Within r2SCAN, Cu₂CoSiSe₄ [I-42m] is found to have a calculated VBM–CBM gap of 0.25 eV. Within PBE, rock-salt manganese monoxide [Fm-3m] (remark: in its own antiferromagnetic order) is found to have a magnetic moment per atom of 0.00 μB/atom.